film of crystalline Mo3Pb on a-HfSiO4, with 7 interfacial O atoms per nm² by r2SCAN with HSE06 band edges (remark: a learned potential made the glass; doubtful) → hole barrier height 3.982 eV
Zn8SeTe7 (P3m1) by AM05 → directionally averaged hole effective mass (harmonic mean) 0.224 m_e
AcH2(111) [Fm-3m] on top of Cu2MgSiS4(010) [Pmn2_1] by r2SCAN+rVV10 (remark: this method failed a lab check: work of separation) → interface separation energy 0.97 J/m²
Cs2CdBr4 (P2_1/c) by r2SCAN+rVV10 (remark: has imaginary modes; without LO-TO splitting) → ω_max(Γ) 199 1/cm
K2PbCl4 (Pbam) by r2SCAN+rVV10 → calculated smallest direct gap including spin–orbit coupling (SOC) 3.55 eV
Fm-3m NbN(100) on P-3m1 HfS2(0001) by r2SCAN+rVV10 → shortest interatomic distance across the interface 2.67 Å, interface dipole -2.03 eV
KLiS2O7 (P-1) by r²SCAN → energy above the ground-state hull 0.0 meV per atom, cohesive energy Ec 4.37 eV/atom, density 2.58 g/cm^3
RbYS2(0001) [R-3m] on top of SrF2(111) [Fm-3m] by r2SCAN+rVV10 → interface separation energy 0.209 J/m², shortest interatomic distance across the interface 3.01 Å, interface dipole -0.403 eV